2L-Fe$_{3}$S$_{4}$ / r2SCAN+rVV10 / shear stiffness: 10.0 GPa/nm / gap between the layers' outermost nuclei: 3.119 Å